Calculated properties

* hexagonal W$_{5}$B$_{6}$ (space group P6$_{3}$/mmc, hexagonal): r²SCAN volume 10.9 Å³ per atom
* orthorhombic Mg$_{2}$AgIn (space group Pmm2, orthorhombic): r²SCAN states at the Fermi level 0.27 per eV per atom
* film of C2/c BiVO$_{4}$(010) on Pnma GeSe(001): r2SCAN+rVV10 with HSE06 band edges valence offset (film less substrate) -2.50 eV
* Ba2BiSbO6 (space group R-3), F on O's site: r2SCAN with HSE06 band edges emission width at 300 K (hole capture at charge -1) 0.64 eV
* non-crystalline Si$_{0.43}$Al$_{0.3}$Y$_{0.27}$O$_{1.36}$N$_{0.24}$: r²SCAN (remark: a learned potential made the glass) formation energy -2.919 eV/atom
* triclinic Ni$_{2}$Mn$_{3}$Ti(PO$_{4}$)$_{6}$ (space group P1, triclinic): HSE06 calculated band gap 2.12 eV
* tetragonal Na$_{4}$CaTeI$_{4}$ (space group I4/mmm, tetragonal): r²SCAN shear modulus 13 GPa, Young's modulus 32 GPa
* hexagonal MnInO$_{3}$ (space group P6$_{3}$cm, hexagonal): r2SCAN+U formation energy -1.98 eV per atom
* monoclinic Rb$_{2}$K$_{3}$NaBr$_{6}$ (space group C2/m, monoclinic): r2SCAN+rVV10 energy above hull 21 meV/atom, cohesive energy 3.13 eV/atom, density 3.11 g/cm³
* orthorhombic SO$_{3}$ (space group Ama2, orthorhombic): r²SCAN r2SCAN gap without the coupling 5.30 eV
* rhombohedral Ba$_{2}$SrRuS$_{6}$ (space group R-3, rhombohedral): HSE06 (remark: not the ground state) magnetic moment 0.40 μB per atom
* Mg2SnSiP4 (space group I-4), Al on Sn's site, in the growth that favours it most: r2SCAN with HSE06 band edges (remark: further charges may be stable) formation energy with Fermi level in mid gap 0.53 eV
* Cu2CdTiSe4 (space group Pmn21), (120) surface: r²SCAN surface energy 0.24 J/m²
* YCoAl5 (space group P4/mmm), +3% uniaxial strain along [100], other dimensions held: MACE-MPA-0 (machine-learned potential) (remark: without LO-TO splitting) highest zone-center phonon 363 cm⁻¹
* trigonal NiAgSb$_{2}$ (space group P-3m1, trigonal): r²SCAN reflectance (450 nm) 53 %, reflectance (550 nm) 62 %, reflectance (633 nm) 65 %, reflectance (650 nm) 66 %
* orthorhombic CsCuMnSe$_{2}$ (space group Cmme, orthorhombic): r2SCAN+rVV10 electron effective mass 0.58 electron masses
* tetragonal CoNi$_{2}$Rh (space group I-4m2, tetragonal): r²SCAN absorption of a small sphere in water (400 to 700 nm) 11 μm²/μm³, absorption of a small sphere in water (700 to 1350 nm) 3.3 μm²/μm³
* α-Zr$_{2}$O(PO$_{4}$)$_{2}$: r²SCAN energy above hull 0.0 meV/atom, cohesive energy 6.45 eV/atom, density 3.72 g/cm³
* monoclinic CrP$_{2}$O$_{6}$ (space group C2/c, monoclinic): r2SCAN+U energy above hull 50 meV/atom, density 3.03 g/cm³
* cubic Mg$_{3}$As$_{2}$ (space group Ia-3, cubic), Se dopant on an As site (Se$_{As}$), 24d site (0.27, 0, 0.25): r2SCAN with HSE06 band edges transition level above valence band (+1/0) 2.02 eV, transition level below conduction band (+1/0) 0.03 eV
* trigonal TmH$_{3}$: r2SCAN with spin–orbit coupling (remark: The undoped crystal's own electrons and holes change the coefficient by 10 μV/K or more up to 10¹⁹ per cm³ at 300 K, up to 10²⁰ at 600 K and up to 10²⁰ at 900 K, and the second set's often at heavier doping and lower temperature too. Those values hang on the gap, and on giving electrons and holes the same relaxation time. r2SCAN can close a real gap. In the DFT code and without spin-orbit coupling, HSE06 gives these bands a gap of 0.12 eV) undoped conductivity over relaxation time (300 K) 3.7 ×10¹⁸ per Ω m s, undoped conductivity over relaxation time (600 K) 5.4 ×10¹⁸ per Ω m s, undoped conductivity over relaxation time (900 K) 7.3 ×10¹⁸ per Ω m s
* orthorhombic Na$_{4}$AgF$_{5}$ (space group Immm, orthorhombic), missing F atom (v$_{F}$), 4j, frac. coords. 0.5 0 0.11: DD-RSH-CAM (remark: further charges may be stable) transition level above valence band (+1/0) 5.09 eV, transition level below conduction band (+1/0) 2.60 eV, transition level above valence band (0/-1) 5.74 eV, transition level below conduction band (0/-1) 1.95 eV
* tetragonal AgInGeTe$_{4}$ (space group I-4, tetragonal), F dopant on a Te site (F$_{Te}$), in the growth regime where the defect forms most readily: r2SCAN+rVV10 with HSE06 band edges formation energy with Fermi level at valence band top (charge +1) 0.94 eV, formation energy with Fermi level at valence band top (charge 0) 1.62 eV, formation energy with Fermi level at valence band top (charge -1) 2.03 eV
* Cs3ZnH5 (space group I4/mcm), interstitial Cu, in the growth that favours it most: r2SCAN with HSE06 band edges formation energy with Fermi level at valence band top (charge +1) -0.46 eV, formation energy with Fermi level at valence band top (charge 0) 2.40 eV, formation energy with Fermi level at valence band top (charge -1) 5.60 eV